{"formula": "C2H4N2S2", "sg": "P2_1/c, no. 14", "xc": "rVV10", "unit cell volume (20 atoms) [Å³]": 242.1}
{"formula": "Pb2Cs3Br9", "sg": "P-3m1, no. 164", "xc": "r²SCAN+rVV10", "cell volume V (Z = 1) [Å³]": 513.1, "volume per atom [Å³]": 36.65}
{"formula": "BiYRb2S4", "sg": "P2/m, no. 10", "xc": "DFT (PBEsol)", "cell volume (8 atoms) [Å³]": 217.9}
{"formula": "theta-Al2O3", "sg": "C2/m", "xc": "DFT (PBEsol)", "unit-cell volume [Å³]": 188.6, "number of atoms in the cell": 20}
{"formula": "InN", "sg": "P-6m2", "xc": "GFN1-xTB (tight binding)", "unit cell volume (2 atoms) [Å³]": 30.56}
{"formula": "CoIr2Mo", "sg": "Amm2, no. 38", "xc": "DFT (PBEsol)", "unit-cell volume [Å³]": 213.4, "number of formula units Z": 4, "volume per atom [Å³]": 13.34}
{"formula": "FeIrYB2", "sg": "I-4m2, no. 119", "xc": "r²SCAN+rVV10", "unit cell volume (10 atoms) [Å³]": 131.7}
{"formula": "C6H16Cl2N2O3", "sg": "P2_1, no. 4", "xc": "r²SCAN+rVV10", "unit-cell volume (Z = 2) [Å³]": 560.3}
{"formula": "AgGeP", "sg": "R3m", "xc": "DFT (PBEsol)", "volume of the conventional unit cell (hexagonal axes, Z = 3) [Å³]": 194.9, "volume per atom [Å³]": 21.65}
{"formula": "PtPdCo2Ni2", "sg": "Imm2", "xc": "r²SCAN+rVV10", "volume of the conventional unit cell (12 atoms) [Å³]": 145.7, "volume per atom [Å³]": 12.14}
{"formula": "MgAu2ZnAl", "sg": "P3m1", "xc": "HSE06 hybrid DFT", "unit cell volume (5 atoms) [Å³]": 91.07, "volume per atom [Å³]": 18.21}
{"formula": "ZnPbTe2", "sg": "R-3m, no. 166", "xc": "PET-OMAD-S (machine-learned potential)", "unit cell volume (hexagonal axes) [Å³]": 330.3, "number of formula units Z": 3}
{"formula": "famatinite-type Cu3SbSe4", "xc": "DFT (PBEsol)", "conventional cell volume (16 atoms) [Å³]": 354.0, "volume per atom [Å³]": 22.13}
{"formula": "Zn4RuO6", "sg": "R-3c", "xc": "DFT (PBEsol)", "cell volume V (hexagonal axes, 66 atoms) [Å³]": 767.7}
{"formula": "In3P2Sb", "sg": "I-4m2, no. 119", "xc": "DFT-LDA", "unit-cell volume (Z = 2) [Å³]": 327.1}
{"formula": "InPdMg4", "sg": "I422, no. 97", "xc": "DFT (PBEsol)", "unit-cell volume [Å³]": 248.3, "number of atoms in the cell": 12}
{"formula": "Ti2BaSb2", "sg": "I4/mmm, no. 139", "xc": "DFT (PBE)", "cell volume [Å³]": 275.8, "number of formula units Z": 2}
{"formula": "Ni12Co2Mn", "sg": "C2/m, no. 12", "xc": "MACE-MPA-0 (machine-learned potential)", "unit cell volume (Z = 2) [Å³]": 331.1, "volume per atom [Å³]": 11.04}
{"formula": "Ag2ZnSnS3", "sg": "Pm", "xc": "r²SCAN+rVV10", "cell volume V (70 atoms) [Å³]": 1427}
{"formula": "MoZrN2", "sg": "P-6m2, no. 187", "xc": "DFT (PBE)", "volume of the conventional unit cell [Å³]": 90.24, "number of formula units Z": 2}
{"formula": "CaFe4Ge6", "sg": "I-42m", "xc": "r2SCAN meta-GGA", "conventional cell volume [Å³]": 346.9, "number of formula units Z": 2}
{"formula": "C2Si", "sg": "P3m1, no. 156", "xc": "GFN1-xTB (tight binding)", "cell volume [Å³]": 113.2, "number of formula units Z": 4, "volume per atom [Å³]": 9.434}
{"formula": "CuAg2Ta", "sg": "P4/mmm, no. 123", "xc": "PET-OMat-S (machine-learned potential)", "volume of the conventional unit cell [Å³]": 64.95, "number of atoms in the cell": 4}
{"formula": "LiCuO", "sg": "I4/mmm", "xc": "r²SCAN+U", "unit cell volume [Å³]": 269.3, "number of formula units Z": 8, "volume per atom [Å³]": 11.22}